Na2HCl (P4/mmm) by r²SCAN -> unit-cell volume (Z = 1) 77.72 Å³
PbFe2HfO6 (lead iron hafnium oxide) (No. 155) by GGA-PBEsol -> cell volume (hexagonal axes, 30 atoms) 322.7 Å³, volume per atom 10.76 Å³
B2 KI by r²SCAN -> volume of the conventional unit cell (Z = 1) 79.15 Å³
AuI (gold iodide) (No. 216) by SevenNet-0+D3(BJ) (machine-learned potential) -> volume of the conventional unit cell (8 atoms) 263.0 Å³
SmMgTl intermetallic (No. 189) by GGA-PBE -> cell volume V (9 atoms) 241.2 Å³
YScSe4 (yttrium scandium selenide) (No. 99) by optB86b-vdW -> cell volume (6 atoms) 128.6 Å³
RuCu2Al4 intermetallic (No. 65) by MACE-MPA-0 (machine-learned potential) -> unit cell volume 204.3 Å³, number of atoms in the cell 14
Ba2ThMn2Sb4 (barium thorium manganese antimonide) (No. 12) by r²SCAN -> unit cell volume (18 atoms) 589.7 Å³